trigonal TlBiF₆ (P3̄1c, #163)
functional: DFT (r2SCAN)
conventional cell volume (Z = 2): 276.3 Å³
volume per atom: 17.27 Å³

hexagonal Sc₄SnC₂Sb (P6̄m2, #187)
functional: DFT-LDA
conventional cell volume: 136.9 Å³
number of atoms in the cell: 8
volume per atom: 17.11 Å³